Formula, Symmetry, Theory, Remark, net spin moment [μ_B/atom], measured
monoclinic CaGaSiN₃, Cc, DFT (PBE), -, 0.00, -
tetragonal NbGa₂, I4₁/amd, r2SCAN meta-GGA, -, 0.00, -
orthorhombic CaFe₁₁O₁₆, C222, r2SCAN+U, -, 1.00, -
hexagonal NaYS₂, P6₃mc, HSE06 hybrid DFT, -, 0.00, -
cubic Hf₆Ni₈Be₁₅, Fm3̄m, r2SCAN meta-GGA, -, 0.00, -
orthorhombic NbWNi₂B₂, Pmn2₁, DFT (PBE), -, 0.00, -
pyroxene-type BiGaO₃, -, DFT (PBE), -, 0.00, -
orthorhombic ThFe₂Si₂, Fmmm, r2SCAN meta-GGA, -, 0.00, -
monoclinic Dy₂Al₃Si₂, C2/m, r2SCAN meta-GGA, 4f moments left out, 0.00, -
ErGa3, Pm-3m, DFT (PBE), 4f moments left out, 0.00, -
cubic TiTaRe₂, Fm3̄m, r2SCAN meta-GGA, -, 0.00, -
trigonal LaYO₃, P3m1, HSE06 hybrid DFT, -, 0.00, -
orthorhombic ZnGeAsP, Pmc2₁, HSE06 hybrid DFT, -, 0.00, -
cubic Sr₃SnTe₄, Pm3̄m, r2SCAN+rVV10, -, 0.00, -
AuCN, P6mm, optB86b-vdW, -, 0.00, -
monoclinic Li₂CO₃, Cm, r2SCAN0, -, 0.00, -
Sb2O2ICl, P-1, r2SCAN meta-GGA, -, 0.00, -
ZnMnFe4O8, Cm, r2SCAN+U, the magnetic order is undecided, 1.07, "Mn0.5Zn0.5Fe2O4 (alloy, spinel, Fd-3m): saturation moment per atom 1 μB"
trigonal Ta₂BS₂, P3̄m1, r2SCAN meta-GGA, -, 0.00, -
tetragonal BaAg₂SiS₄, I4̄2m, r2SCAN+rVV10, -, 0.00, -
orthorhombic Ba₃Pd₂Ag₂, Immm, r2SCAN meta-GGA, -, 0.00, -
tetragonal AlP, P4₂/mnm, r2SCAN meta-GGA, -, 0.00, -
HgTeF6, R3, r2SCAN+D4, -, 0.00, -
orthorhombic KBr₃, Pbcn, r2SCAN+rVV10, -, 0.00, -